GaIn3P2Sb2 (space group C2/m, #12) by PBEsol => cell volume V (16 atoms) 362.9 Å³
Ta3Se (space group Pm-3n) by MS-PBEl => conventional cell volume 135.6 Å³, number of formula units Z 2, volume per atom 16.94 Å³
TaCoNi (space group I4mm) by PET-OMat-S (machine-learned potential) => unit cell volume (Z = 2) 78.90 Å³
C7H8As2O2 (space group Cc) by rVV10 => unit cell volume 826.7 Å³, number of formula units Z 4
Li3TaS3Te (space group R3m) by r2SCAN => volume of the conventional unit cell (hexagonal axes) 704.6 Å³, number of formula units Z 3
F4MgZn (space group Cmmm, #65) by PET-OMAD-S (machine-learned potential) => volume of the unit cell 135.9 Å³, number of formula units Z 2
alpha-cristobalite O2Si by r2SCAN => volume of the conventional unit cell 172.6 Å³, number of formula units Z 4, volume per atom 14.39 Å³
PtCdAg3 (space group Cm) by PET-OMat-S (machine-learned potential) => volume of the unit cell (Z = 2) 177.8 Å³
PtRu3Ti4 (space group Pmmm, #47) by r2SCAN => cell volume (8 atoms) 117.5 Å³
NiPtRuV (space group Pmmm, #47) by r2SCAN => conventional cell volume 52.48 Å³, number of formula units Z 1, volume per atom 13.12 Å³
BaAu2 (space group P6/mmm) by r2SCAN => cell volume 85.14 Å³, number of atoms in the cell 3, volume per atom 28.38 Å³
MgZnSe2 (space group R3m) by LDA => unit cell volume (hexagonal axes) 282.0 Å³, number of formula units Z 3